Computed values

Pb3SnTe4 in Cmmm, #65 / r2SCAN+rVV10 / volume per atom 33.6 Å^3/atom